Simulation summary

[r²SCAN] GaAl2B2N5 (Imm2, #44): formation energy from the elements = -1.05 eV/atom